Simulation summary

the (010) Ti₂N₂S surface [Cmc2₁, No. 36] (film 5.9 angstroms in thickness) was studied in optB88-vdW (remark: doubtful: it includes the strain energy of another functional's geometry), where its surface energy equals 1.37 J m-2.

Within DFT (r2SCAN), the (112̄0) surface plane of lithium nickel oxide (Li₁₁Ni₁₃O₃₂) [R32, No. 155] is found to have a surface energy of 1.28 J m-2.

The (101) surface plane of terbium scandium telluride (TbScTe) [P4/nmm, No. 129] was studied in DFT-PBEsol, where its surface energy equals 1.07 J m-2.

Within DFT-PBEsol, the (213̄1) surface plane of yttrium aluminum silicide (Y₃Al₅Si) [P6̄2m, No. 189] is found to have a surface energy of 1.32 J m-2.

the (100) NbS₃-I surface [P1̄, No. 2] (top layer S, then S and Nb) was studied in r2SCAN+rVV10, where its surface energy equals 0.47 J m-2.

Within DFT (r2SCAN), the (110) surface plane of lithium gold germanide (Li₂AuGe) [F4̄3m, No. 216] (top layer Li₂AuGe, then Li₂AuGe) is found to have a surface energy of 0.82 J m-2.

the (017) intermetallic Cs₃In₂Bi₂ surface [Immm, No. 71] was studied in r2SCAN+rVV10 (remark: perhaps lowered by a distortion), where its surface energy equals 0.29 J m-2.

The (11̄0) surface plane of yttrium gallium iridium oxide (Y₁₇GaIr₆O₃₆) [P1, No. 1] was studied in DFT (r2SCAN) (remark: perhaps lowered by a distortion), where its surface energy equals 1.51 J m-2.